- RbRuS2 (space group C2/c): r2SCAN+rVV10 calculated electronic band gap 0.16 eV
- CaLaPd2As2 (space group P-3m1), -2.25% biaxial strain in the (0001) plane: SCAN calculated electronic band gap 0.00 eV
- Sc$_8$HfP$_6$ (space group R$\bar{3}$), at 1.5 gigapascals: hybrid DFT (HSE06) calculated electronic band gap 0.00 eV
- ordered Rb$_{0.5}$K$_{0.5}$BeCl$_3$ (space group C2/c): hybrid DFT (HSE06) calculated electronic band gap 6.80 eV